Compound	Symmetry	Functional	Remark	Result
La2TiFeO6	P4/mmm	PW91	another spin order may be lower	magnetic moment 3.33 μB per formula unit
ScHf5N3	C2/m	DFT-r2SCAN	-	total magnetic moment 0.00 μB/formula unit
gallium monoiodide (GaI)	Fm-3m	r2SCAN+rVV10	-	total spin moment per formula unit 0.00 μB
Nb2WSe2S4	Cm	r2SCAN+D4	-	total magnetic moment 0.53 μB/formula unit
LuNiSi2P	Cmmm	DFT-r2SCAN	-	magnetic moment 0.00 μB/formula unit
hexagonal Gd2O2S	P-3m1	mBEEF	other calculations of this phase find no net moment	magnetic moment 14.0 μB per formula unit
monoclinic lithium metatitanate	-	r2SCANh	-	M_tot per f.u. 0.00 Bohr magnetons
MgHgSnSiP4	I-4	r2SCANh	-	total spin moment 0.00 μB per formula unit
MnIrF6	P-1	r2SCAN+U	-	total spin moment per formula unit 0.00 μB
La4Cu5Sb8	P4mm	DFT-r2SCAN	-	magnetic moment 0.00 μB per formula unit
Na2Mn3SiO6	P-31m	r2SCAN+U	-	magnetic moment 0.00 μB per formula unit
LiRu3Al4	P4/mmm	DFT-r2SCAN	-	magnetic moment 0.00 μB per formula unit